- brownmillerite-type Ca2MnGaO5 (Pnma, No. 62), at 600 K: r2SCAN+U lattice contribution to the thermal conductivity 2.4 W m⁻¹ K⁻¹, isotope-pure lattice thermal conductivity (LTC) 2.4 W m⁻¹ K⁻¹, κL at 100 nm grain size 2.2 W m⁻¹ K⁻¹, thermal diffusivity due to phonons 0.74 mm²/s, isochoric volumetric heat capacity 3.17 MJ/(m³ K), heat-capacity-weighted anharmonic linewidth (% of frequency) 6.4
- tetragonal iron orthogermanate (I4_1/a, No. 88), at 300 K: r2SCAN+U lattice contribution to the thermal conductivity 13 W m⁻¹ K⁻¹, isotope-pure lattice thermal conductivity (LTC) 14 W m⁻¹ K⁻¹, κL at 100 nm grain size 8.5 W m⁻¹ K⁻¹, thermal diffusivity due to phonons 4.5 mm²/s, isochoric volumetric heat capacity 2.99 MJ/(m³ K), heat-capacity-weighted anharmonic linewidth (% of frequency) 1.7
- tetragonal Mn2FeGe5 (P-4n2, No. 118), at 300 K: DFT (r2SCAN) (remark: metallic, and in good metals electrons carry most of the heat; the lattice part leaves out scattering by electrons, so may be too high) κL,a 2.1 W m⁻¹ K⁻¹, κph ∥ b 2.1 W m⁻¹ K⁻¹, lattice part of the thermal conductivity along c 1.6 W m⁻¹ K⁻¹
- tetragonal ordered Sr0.25Ca0.75Se (P4/mmm, No. 123), at 300 K: r2SCAN+rVV10 lattice contribution to the thermal conductivity 11 W m⁻¹ K⁻¹, isotope-pure lattice thermal conductivity (LTC) 11 W m⁻¹ K⁻¹, κL at 100 nm grain size 6.4 W m⁻¹ K⁻¹, thermal diffusivity due to phonons 7.3 mm²/s, isochoric volumetric heat capacity 1.47 MJ/(m³ K), heat-capacity-weighted anharmonic linewidth (% of frequency) 0.95